Calculated properties

[MACE-MPA-0 (machine-learned potential)] Mg2Zn3Se5 [R3m]: cell volume (hexagonal axes) = 753.4 Å³, number of formula units Z = 3
[r2SCAN] Ru₃Se₈ [R3̄]: volume of the conventional unit cell (hexagonal axes) = 653.1 Å³, number of atoms in the cell = 33, volume per atom = 19.79 Å³
[WC] HfMoN₂ [P6̄]: unit cell volume (Z = 3) = 138.3 Å³
[PBEsol] BaSrIrAl [Cm]: volume of the unit cell (Z = 2) = 268.6 Å³, volume per atom = 33.57 Å³
[LDA] Cu₂GaPSe₄ [I4̄2m]: volume of the unit cell (16 atoms) = 345.7 Å³
[AM05] Cs2TeN2 [R-3m]: unit-cell volume (hexagonal axes, 15 atoms) = 536.6 Å³
[PET-OMat-S (machine-learned potential)] NbOsP [F-43m]: unit cell volume (Z = 4) = 207.1 Å³, volume per atom = 17.26 Å³
[PBEsol] ScZn₂NiB [P4/mmm]: unit cell volume = 65.76 Å³, number of atoms in the cell = 5